First-principles data

crystal, space group, system, method, remark, result
Fe5Tc, P-3m1, -, r2SCAN, -, magnetic moment per atom 0.00 μ_B/atom
MoPr2C2, P4_2/mnm, -, r2SCAN, -, ΔE_f -0.25 eV per atom
(110) Zn2HfSc surface, Fm-3m, slab thickness = 9.3 Å, HSE06, -, density of states within about 0.2 eV of the Fermi energy 0.617 states/eV per atom
UYF6, Fm-3m, -, r2SCAN+U, -, electric field gradient V_zz at Y 0.00 ×10²¹ V/m²; electric field gradient V_zz at U 0.00 ×10²¹ V/m²; electric field gradient V_zz at F 3.40 ×10²¹ V/m²; F quadrupolar asymmetry parameter η_Q 0.00
RuCoCsCl6, C2, -, r2SCAN+U+rVV10 shifted to the HSE06 gap, -, refractive index at 589 nm at 13° to the c axis 1.83; refractive index at 589 nm for light polarized at 13° to a 1.91; refractive index at 589 nm for light polarized along b 1.95
Al6Ag5Ca3, Pmmn, -, r2SCAN, -, ΔE_f -0.29 eV per atom
BiIn4Sb3, I4mm, at a pressure of 0.5 GPa, r2SCAN, -, lattice parameter along the a axis 6.804 Å; c-axis length 10.32 Å; mass per unit volume 7.184 g cm⁻³; nearest-neighbor distance averaged over all atoms 2.992 Å; shortest Sb nearest-neighbour distance 2.981 Å; largest Sb–ligand distance in the first coordination shell 2.989 Å
a-B59N30H11 (1.821 g/cc), -, -, r2SCAN+rVV10, a learned potential made the glass; this method failed its lab check; its conductivities tend to be low, Allen-Feldman thermal conductivity at 600 K 1.58 W/(m K)